Simulation summary

CdBe2Te3 (Cc, monoclinic) by AMSET without the carriers' screening of phonons (r²SCAN's bands fitted to HSE06's, with spin-orbit coupling) -> μh (AMSET, 900 K) 22 cm²/Vs, maximum p-type power factor at 900 K from AMSET 16.4 μW/(cm K²), p-type Seebeck coefficient S (10¹⁹ cm⁻³, 900 K, AMSET) 418 μV/K, dimensionless figure of merit at 900 K, optimized over hole concentration, for an assumed phonon thermal conductivity 0.89, hole drift mobility along the second-best axis at T = 900 K from AMSET 22 cm²/Vs, Fröhlich scattering rate for holes in the pristine material at 900 K 131.5 per ps